Simulation summary

Crystal; Space group; Method; Remark; Result
BiAs7Te12; Pm; rVV10; doubtful: it relaxed to a cell whose proportions differ from the given one's by over 8%; unit cell volume (20 atoms) 645.8 Å³
Ti3Se4STe; Cm; BEEF-vdW; -; cell volume V (Z = 2) 438.7 Å³
Hf4CN3; R-3m; r2SCAN; -; "unit cell volume (hexagonal axes, Z = 3) 283.9 Å³; volume per atom 11.83 Å³"
MgCd2Hg2S5; R3m; r2SCAN; -; "cell volume (hexagonal axes, 30 atoms) 754.2 Å³; volume per atom 25.14 Å³"
beta′-ZnAu; -; PBE+D3(BJ); -; "unit cell volume 30.95 Å³; number of formula units Z 1; volume per atom 15.48 Å³"
Hg2Cd5Se7; R3m; PET-MAD-S 1.6 (machine-learned potential); -; cell volume V (hexagonal axes, Z = 3) 1223 Å³
NaHg2TaF8; P-31c; HSE06; -; unit-cell volume (Z = 2) 508.6 Å³
Ni2PdCo5; R3m; r2SCAN; -; "unit cell volume (hexagonal axes, 24 atoms) 272.7 Å³; volume per atom 11.36 Å³"
Zn4PbS3Se2; Imm2; HSE06; -; "cell volume 475.6 Å³; number of formula units Z 2"
VSiTe; P4/nmm; r2SCAN+D3(BJ); -; "cell volume 112.5 Å³; number of atoms in the cell 6; volume per atom 18.75 Å³"
CdCN2; C2/m; PBEsol; -; cell volume V (8 atoms) 104.9 Å³
CaPd3B; P4mm; HSEsol; -; "cell volume 75.80 Å³; number of formula units Z 1"